DFT results

C11Ta5Tm6 (P2/m) was studied in r²SCAN, where its atomic volume equals 13.0 A^3/atom.
Ag5Cu3 (P2/m) (ε_biax = +1.6% in the (001) plane) was studied in PET-OMAD-S (machine-learned potential), where its atomic volume equals 14.8 A^3/atom.
Within r²SCAN, FeGeTi (P-62m) is found to have an atomic volume of 14.1 A^3/atom.
CrN2Zn (Pna21) was studied in r²SCAN, where its atomic volume equals 11.2 A^3/atom.
CaCl4Na2 (C2/m) was studied in r²SCAN, where its atomic volume equals 25.7 A^3/atom.
Within MS-PBEl, As2Ga3N (P3m1) (1.5 GPa) is found to have an atomic volume of 18.9 A^3/atom.
Within PET-OMAD-S+D3(BJ) (machine-learned potential), CdSSeZn (P63mc) is found to have an atomic volume of 22.8 A^3/atom.
CaScMg4 (C2/m) was studied in r²SCAN, where its atomic volume equals 25.4 A^3/atom.
Al2Ga2N5Sc (I-4m2) (Imm2 chemical order, 0% hetero-pairs) was studied in HSE06, where its atomic volume equals 11.5 A^3/atom.
Ag3Pt2Y (Imm2) was studied in PBEsol, where its atomic volume equals 18.0 A^3/atom.
Within PBEsol, Bi2CaIn4 (C2/m) is found to have an atomic volume of 28.0 A^3/atom.
Within r²SCAN, AlNi5Si2 (Pbam) is found to have an atomic volume of 10.8 A^3/atom.
LaNi4Au (F-43m) was studied in r²SCAN, where its atomic volume equals 14.8 A^3/atom.
Within r2SCAN+U, LiVHP2O7 (P-1) is found to have an atomic volume of 10.5 A^3/atom.
Cd4Mg8S15TeZn4 (Cm) was studied in r2SCANh, where its atomic volume equals 22.9 A^3/atom.
Within r2SCAN+rVV10, Cl3KTl2 (Immm) is found to have an atomic volume of 31.6 A^3/atom.